## VMoSSe₃ in No. 156
r²SCAN+D3(BJ) results
volume of the unit cell: 118.1 Å³
number of atoms in the cell: 6

## C₂HgN₂Te₂ in No. 64
rev-vdW-DF2 results
unit cell volume: 678.6 Å³
number of formula units Z: 4
volume per atom: 24.24 Å³

## Si (silicon) in No. 12
PBEsol results
cell volume V (16 atoms): 333.0 Å³

## BaTiSb₂ in No. 63
PBEsol results
unit cell volume (Z = 4): 478.6 Å³

## HfZnSi2 in Pmm2
r2SCAN results
unit cell volume (Z = 2): 128.1 Å³

## CaGa₂SiN₄ in No. 121
r2SCAN results
unit-cell volume: 186.9 Å³
number of formula units Z: 2
volume per atom: 11.68 Å³

## wurtzite boron nitride
PBEsol results
conventional cell volume: 23.54 Å³
number of atoms in the cell: 4

## HfAgZn in P4/nmm
PBEsol results
volume of the unit cell (Z = 2): 103.7 Å³

## ε1-Cu3Ge in Pmmn
r2SCAN results
volume of the conventional unit cell: 99.02 Å³
number of atoms in the cell: 8

## MnTiF6 in Fm-3m
MACE-MPA-0 (machine-learned potential) results
unit cell volume: 522.7 Å³
number of formula units Z: 4

## SrAg₂TeS in No. 63
r2SCAN results
cell volume: 523.0 Å³
number of formula units Z: 4

## Sr2DyBiO6 in R-3
r2SCAN results
volume of the unit cell (hexagonal axes): 448.5 Å³
number of formula units Z: 3

## Be2AlGaSi2N6 in P1
LDA results
cell volume: 108.9 Å³
number of atoms in the cell: 12

## W₆Mo in No. 2
PBEsol results
conventional cell volume: 109.5 Å³
number of atoms in the cell: 7
volume per atom: 15.64 Å³

## TiTa2O7 in C2/c
r²SCAN+rVV10 results
cell volume: 452.4 Å³
number of formula units Z: 4

## Hg4SSe2Te in P-4m2
PET-MAD-S 1.6 (machine-learned potential) results
cell volume V: 241.5 Å³
number of formula units Z: 1
volume per atom: 30.19 Å³